Calculated properties

[r2SCAN] Hf2FeCo3 [R-3m]: formation energy from the elements = -0.28 eV per atom
[r2SCAN] Ba2CuO3 [Immm]: V/N = 17.0 Å³ per atom
[TM] monoclinic MnRh₂Pt₆ [C2/m] (remark: not the ground state; doubtful: it includes the strain energy of another functional's geometry): formation energy from the elements = -0.14 eV per atom
[a learned potential, on slabs that it relaxed and DFT didn't] AlB2 [P6/mmm], face: (0 0 1): weighted surface energy ⟨γ⟩ from the Wulff construction (slabs optimised with an ML potential, not with DFT) = 1.90 J/m2, fractional contribution of the dominant facet family to the Wulff surface area, using MLFF-relaxed rather than DFT-relaxed slabs = 40 %, flatness of the equilibrium crystal shape from slabs relaxed with a machine-learning potential rather than DFT = 1.41, elongation of the equilibrium crystal shape from slabs relaxed with a machine-learned potential rather than DFT = 1, ECS sphericity from MLFF-relaxed slabs without DFT relaxation = 0.94, area fraction of {001} facets in the Wulff shape (MLIP-relaxed slabs, no DFT relaxation) = 17 %
[r2SCAN] Sc2MgAl [Fm-3m]: elastic constant C11 = 95.3 GPa, elastic constant C12 = 54.4 GPa, elastic constant C44 = 81.3 GPa
[r2SCAN] ThAl4C4 [I4/m]: incompressibility = 172 GPa
[r2SCAN] rhombohedral LaRh₂Ga [R-3m]: maximum ρλ over the transport axes = 18.4 ×10⁻¹⁶ Ω m²
[r2SCAN] Hf3CuAu2Al3 [P-62m]: R at λ = 450 nm = 51 %, R at λ = 550 nm = 57 %, R at λ = 633 nm = 53 %, R at λ = 650 nm = 53 %
[r2SCAN+rVV10 with HSE06 band edges] CaAl2Si2-type BaMg2As2 [P-3m1], La on Ba's site: (+/0) defect level above the top of the valence band = 1.64 eV, (+/0) defect level below the bottom of the conduction band = 0.03 eV
[r2SCAN+rVV10] B2 YAg(100)/WC-type MoP(10-10): W_sep = 3.89 J/m2, shortest distance across the interface = 2.70 Å, Φ(YAg) − Φ(MoP) = -2.00 eV
[r2SCAN] orthorhombic CaPdCu₄ [Cmmm]: formation energy from the elements = -0.26 eV per atom
[r2SCAN] cubic Sr₄CaTa₃O₁₂ [Im-3m]: formation energy from the elements = -3.21 eV per atom